Computed values

rVV10 run on Ga2SeS (P2/m), sheet, 1 layer finished: energy of cleavage = 0.32 J m-2
r2SCAN+rVV10 run on alpha-ClNZr, 2D sheet, N = 2 layers finished: energy of cleavage = 0.23 J m-2
rVV10 run on PSi (R3m), 2D sheet, 1-layer slab finished: energy of cleavage = 0.37 J m-2
r2SCAN+rVV10 run on SSeSnZn (P3m1), 2D sheet, N = 3 layers finished: energy of cleavage = 0.34 J m-2